crystal	space group	theory	remark	result
alpha-cristobalite SiO2	P41212	LDA	-	cell volume (12 atoms) 151.7 Å³; volume per atom 12.64 Å³
La6Rh2Ir	P21/c	r2SCAN	-	unit cell volume (18 atoms) 560.0 Å³; volume per atom 31.11 Å³
ordered Ta₀.₅Nb₀.₅Mo	Fm3̄m, No. 225	PBEsol	-	conventional cell volume (16 atoms) 260.8 Å³
Y2SbO2	I4/mmm	HSE06	-	volume of the conventional unit cell (10 atoms) 195.5 Å³
C₆H₈BrN	Pnma, No. 62	r²SCAN+rVV10	-	cell volume V 655.4 Å³; number of formula units Z 4; volume per atom 10.24 Å³
Zr₂Ti₂MoC₄	Cm, No. 8	PET-MAD-S 1.6 (machine-learned potential)	-	cell volume (Z = 2) 223.7 Å³; volume per atom 12.43 Å³
In₄GeP₂Te	I4̄2m, No. 121	LDA	-	unit cell volume (16 atoms) 449.4 Å³
In₂Hf₂(Se₂)(P₂Se₆)Se₄	P1̄, No. 2	r²SCAN+rVV10	-	volume of the unit cell 453.4 Å³; number of formula units Z 1; volume per atom 25.19 Å³
MoRh2Zn	P4/mmm	r2SCAN	-	volume of the conventional unit cell (4 atoms) 55.72 Å³; volume per atom 13.93 Å³
Rb₂Mg₂PSb	P4mm, No. 99	BLYP	-	unit cell volume 196.4 Å³; number of formula units Z 1
BaIrCu₂	R3̄m, No. 166	r²SCAN+rVV10	-	cell volume V (hexagonal axes) 254.4 Å³; number of formula units Z 3
LuBiTa2Se8	Cm	PET-MAD-S 1.6 (machine-learned potential)	-	unit cell volume 668.1 Å³; number of formula units Z 2; volume per atom 27.84 Å³
Cu₁₁Ga₃	Amm2, No. 38	r2SCAN	-	unit cell volume 336.6 Å³; number of formula units Z 2
Hf₂SeSH₄	P4/mmm, No. 123	PET-MAD-S 1.6 (machine-learned potential)	-	cell volume V (Z = 2) 307.6 Å³
MnN	I4/mmm, No. 139	r2SCAN	-	cell volume (Z = 12) 265.4 Å³
PtF₃	R3̄c, No. 167	HSEsol	doubtful: it relaxed to a cell whose proportions differ from the given one's by over 8%	volume of the unit cell (hexagonal axes) 358.1 Å³; number of atoms in the cell 24
WNbSe₃Te	P3m1, No. 156	rev-vdW-DF2	-	unit-cell volume (Z = 1) 134.0 Å³
PdNiGe₂	Pmn2₁, No. 31	SevenNet-0 (machine-learned potential)	-	volume of the conventional unit cell (Z = 2) 120.5 Å³
MgAgGaSe₃	Cm, No. 8	r2SCAN	-	cell volume V 305.1 Å³; number of atoms in the cell 12
Al4BAs5	R3m	PET-MAD-S 1.6 (machine-learned potential)	-	unit-cell volume (hexagonal axes) 633.1 Å³; number of atoms in the cell 30; volume per atom 21.10 Å³
YRhGa	Pnma, No. 62	PBE	-	unit-cell volume 230.2 Å³; number of atoms in the cell 12; volume per atom 19.18 Å³
Mn6Fe3Co2Ni	Cc	PBEsol	-	unit-cell volume (Z = 4) 483.5 Å³
wurtzite HgS	P6₃mc, No. 186	Stillinger-Weber (force field)	-	cell volume V (Z = 2) 100.5 Å³
B20 AuBe	-	PET-OMAD-S (machine-learned potential)	-	unit-cell volume 100.9 Å³; number of atoms in the cell 8
thiourea phase V (CH₄N₂S)	-	r²SCAN+rVV10	-	unit cell volume 331.5 Å³; number of formula units Z 4; volume per atom 10.36 Å³
TaNbC₂	P1̄, No. 2	PET-OMAD-S (machine-learned potential)	-	unit-cell volume 87.91 Å³; number of formula units Z 2
Hf₂SnGeO₈	Pmmm, No. 47	r2SCAN	-	unit cell volume 278.2 Å³; number of formula units Z 2
A7 Sb	-	r²SCAN+D3(BJ)	-	cell volume (hexagonal axes) 182.9 Å³; number of atoms in the cell 6; volume per atom 30.48 Å³
Mg₂Pb₃S₅	R3̄m, No. 166	OFR2	-	conventional cell volume (hexagonal axes) 669.4 Å³; number of formula units Z 3
Mg2MnCu3	R3m	r2SCAN	-	cell volume V (hexagonal axes) 268.6 Å³; number of formula units Z 3; volume per atom 14.92 Å³
Pt2Cu2Zn	R-3m	PBEsol	-	cell volume (hexagonal axes, Z = 3) 201.1 Å³
Sn7SSe3Te3	Cm	PET-OMat-S (machine-learned potential)	-	conventional cell volume (28 atoms) 839.9 Å³; volume per atom 30.00 Å³